Calculations on AgPS (space group Pnma) (+1.2% biaxial strain in the (001) plane) with PET-OMAD-S (machine-learned potential) yield an energy relative to the unstrained cell of 1.271 meV/atom and a mean in-plane stress, positive in tension of 0.805 GPa.

Calculations on Mn₂CoSi₃ (space group No. 65) (+3% uniaxial strain along [100]) with DFT-PBEsol (remark: doubtful) yield an energy relative to the unstrained cell of 9.035 meV/atom.

Calculations on Fe₇Co₂ (space group No. 164) (+1% biaxial strain in the (0001) plane) with DFT-PBEsol (remark: doubtful) yield an energy relative to the unstrained cell of 2.781 meV/atom.

Calculations on Ti2Sn3S7Se3 (space group P3m1) (+1.5% uniaxial strain along [11-20]) with rVV10 (remark: doubtful: the cells may differ in a second way, such as a distortion that only some of them made, so their differences needn't come from the stated change) yield an energy relative to the unstrained cell of 1.515 meV/atom.

Calculations on Rb₂KAg₃Sb₂ (space group No. 166) (+1% biaxial strain in the (10-10) plane) with DFT-PBEsol yield an energy relative to the unstrained cell of 0.529 meV/atom and a mean in-plane stress, positive in tension of 0.277 GPa.

With SevenNet-0 (machine-learned potential), we obtain for orthorhombic PtGe (+1.5% biaxial strain in the (100) plane, other dimensions held) an energy relative to the unstrained cell of 5.625 meV/atom and a mean in-plane stress, positive in tension of 3.361 GPa.

Calculations on chalcostibite CuSbS2 (space group Pnma) (+1.5% uniaxial strain along [100]) with DFT-r2SCAN yield an energy relative to the unstrained cell of 1.459 meV/atom and a uniaxial stress, positive in tension of 1.473 GPa.

Calculations on scrutinyite (PbO₂) (-1.6% uniaxial strain along [100]) with DFT-PBEsol yield an energy relative to the unstrained cell of 0.868 meV/atom and a uniaxial stress, positive in tension of -1.231 GPa.

With Stillinger-Weber (force field), we obtain for Zn5HgSe3Te3 (space group P3m1) (+4.5% shear strain between [11-20] and [1-100]) an energy relative to the unstrained cell of 4.670 meV/atom and a shear stress of 1.269 GPa.

With MACE-MPA-0 (machine-learned potential), we obtain for RbCd₄P₂As (space group No. 166) (+0.5% biaxial strain in the (0001) plane) an energy relative to the unstrained cell of 0.351 meV/atom and a mean in-plane stress, positive in tension of 0.414 GPa.

With DFT-PBEsol, we obtain for BaSe₂S (space group No. 113) (-3% uniaxial strain along [100]) an energy relative to the unstrained cell of 2.501 meV/atom and a uniaxial stress, positive in tension of -1.021 GPa.

With DFT-r2SCAN, we obtain for VCoGe (space group No. 194) (-0.8% biaxial strain in the (0001) plane) an energy relative to the unstrained cell of 2.182 meV/atom and a mean in-plane stress, positive in tension of -3.474 GPa.